Computed values

## Sc3Zr3RuBi2 (space group P-62m)
r2SCAN meta-GGA results
magnetisation: 0.098 T
spin polarisation at Fermi level: -5 %

## SiSeS (space group Ima2)
r2SCAN+rVV10 shifted to the HSE06 gap results
refractive index at long wavelengths: 2.17
electronic permittivity: 4.72
refractive index at 589 nm: 2.25
birefringence at long wavelengths: 0.220
birefringence at 589 nm: 0.239
Abbe number: 21

## CaS6Sr5 (space group C2/m), calculated at 600 K
r2SCAN+rVV10 results
lattice thermal conductivity (a): 3.7 W/(m K)
lattice thermal conductivity (b): 3.6 W/(m K)
lattice thermal conductivity (c): 3.8 W/(m K)

## I4/mmm Ba2PbO4(110) on I41/amd YPO4(100)
r2SCAN+rVV10 with HSE06 band edges results
valence offset (film less substrate): 1.91 eV
conduction offset (film less substrate): -3.55 eV

## AlF6GaZn (space group P312)
r2SCAN meta-GGA results
field gradient Vzz (Zn): 2.49 ×10²¹ V/m²
field gradient's asymmetry (Zn): 0.00
quadrupole coupling size (Zn): 7.36 MHz
highest NQR line (Zn): 2.21 MHz
field gradient Vzz (Ga): -1.15 ×10²¹ V/m²
field gradient's asymmetry (Ga): 0.00

## GeO20Ti9 (space group C2/m)
r2SCAN meta-GGA results
volume: 10.3 Å³/atom

## CrVO4-type InO4V
DFT (PBEsol) results
lowest optical phonon at the zone centre (negative if imaginary): 101.8 cm⁻¹

## CaMo2O7 (space group P21)
HSE06 hybrid DFT results
volume: 19.0 Å³/atom

## Ba2BiO6Sc (space group Fm-3m)
HSE06 hybrid DFT results
volume: 14.6 Å³/atom

## PdAl2 (space group Fm-3m), W substituting for Pd, 1 in 16
r2SCAN meta-GGA results
remark: doubtful
substitution energy: 4.07 eV

## Ga2LaY (space group Fm-3m)
r2SCAN meta-GGA results
wavelength (dip in reflectance): 420 nm
reflectance (dip in reflectance): 58 %

## AgCa2Pt3Zn4 (space group P-4m2)
r2SCAN meta-GGA results
elastic constant (C11): 115 GPa
elastic constant (C12): 74.0 GPa
elastic constant (C13): 95.7 GPa
elastic constant (C33): 142 GPa
elastic constant (C44): 27.7 GPa
elastic constant (C66): 27.8 GPa

## Rb3Mn2SnCl9 (space group P-3m1)
r2SCAN+U+rVV10 results
largest spin moment within a sphere: 4.44 μB

## CaGa4Mn (space group Pmma)
r2SCAN meta-GGA results
remark: metallic, and in good metals electrons carry most of the heat
bulk over shear modulus: 1.50
longitudinal sound speed: 4.36 km/s
transverse sound speed: 2.59 km/s
mean sound speed: 2.87 km/s
Debye temperature: 325 K
minimum lattice thermal conductivity: 0.77 W/(m K)

## La2MgZn2 (space group Cmmm)
r2SCAN meta-GGA results
magnetisation: 0.096 T
spin polarisation at Fermi level: 15 %

## GaGe3Ti2 (space group Amm2)
r2SCAN meta-GGA results
bulk modulus: 119 GPa

## MoO3(100) (Pnma)/PbTe(110) (Fm-3m)
r2SCAN+rVV10 results
work of separation: 0.308 J/m²
shortest distance across: 2.65 Å
interface dipole: 1.57 eV

## H2O10S2U (space group P21/c)
r2SCAN shifted to the HSE06 gap results
onset of direct absorption at 1 per μm: 4.87 eV
computed onset above band gap: 0.03 eV
onset of direct absorption at 10 per μm: 5.17 eV
direct absorption at 589 nm: 0.00 per μm
efficiency of an ideal solar cell 0.5 μm thick by direct absorption: 0.0 %

## Sb3Sr2 (space group P21/c)
r2SCAN+rVV10 results
electron density of states mass: 1.1 m_e
effective density of conduction states at 300 K: 2.8e+19 per cm³
distance to the next conduction band: 0.00 eV
hole mass: 0.40 m_e
hole density of states mass: 0.66 m_e
effective density of valence states at 300 K: 1.3e+19 per cm³

## LaNbO4 (space group I41/a), substitutional W impurity at the Nb site
DD-RSH-CAM results
transition level above valence band (+1/0): 4.87 eV
transition level below conduction band (+1/0): 2.18 eV

## ordered WSe0.5S1.5 (space group Pm)
r2SCAN+rVV10 results
bulk modulus: 57 GPa

## AgCaFTe (space group P4/nmm)
r2SCAN meta-GGA results
electron Frohlich coupling: 1.17
electron polaron binding: 35 meV
electron polaron mass: 0.33 m_e
mean longitudinal polar phonon: 29 meV

## Ge25Te75 glass
r2SCAN+rVV10 results
remark: a learned potential made the glass; this method failed its lab check; its conductivities tend to be low
Allen-Feldman thermal conductivity (100 K): 0.121 W/(m K)
Allen-Feldman thermal conductivity (150 K): 0.125 W/(m K)
Allen-Feldman thermal conductivity (200 K): 0.126 W/(m K)
Allen-Feldman thermal conductivity (250 K): 0.127 W/(m K)
Allen-Feldman thermal conductivity (400 K): 0.128 W/(m K)
Allen-Feldman thermal conductivity (500 K): 0.128 W/(m K)

## Al2BIn3P6 (space group P3m1)
HSE06 hybrid DFT results
formation energy: -0.25 eV/atom

## CrMn3O6 (space group Ia-3)
r2SCAN meta-GGA results
largest atomic moment: 3.28 μB
magnetisation: 0.00 T
lead of parallel spins over the best other order: -16 meV per magnetic atom

## La2CoGeO6 (space group P21/c)
r2SCAN+U shifted to the HSE06 gap results
onset of direct absorption at 1 per μm: 4.90 eV
computed onset above band gap: 0.52 eV
onset of direct absorption at 10 per μm: 5.74 eV
direct absorption at 589 nm: 0.00 per μm
efficiency of an ideal solar cell 0.5 μm thick by direct absorption: 0.0 %

## AlScSi (space group I41md)
r2SCAN meta-GGA results
density: 3.014 g/cm³
mean distance to the nearest neighbour: 2.543 Å
lattice constant a: 3.892 Å
lattice constant c: 14.55 Å
mean distance from the Sc site to its 12 nearest neighbours: 3.042 Å

## B4Co5Ni7 (space group P1)
r2SCAN meta-GGA results
remark: doubtful: the cells may differ in a second way, such as a distortion that only some of them made, so their differences needn't come from the stated change
formation energy: -0.14 eV/atom

## HfS3TeZr (space group Cm)
HSE06+D3(BJ) results
computed band gap: 0.28 eV

## Cu6La2Y (space group P6/mmm)
r2SCAN meta-GGA results
colour CIELAB (L*): 83
colour CIELAB (a*): 13
colour CIELAB (b*): 19
colour CIELAB (C*): 22

## As3BiS2Te4 (space group R3m)
r2SCAN+D3(BJ) results
electron effective mass: 0.12 m_e

## Ga2KO8SbTi (space group P42/m)
r2SCAN, with faces that a learned potential relaxed and DFT didn't results
formation energy of a 5 nm particle, from slabs that a learned potential relaxed and DFT didn't: -2.151 eV per atom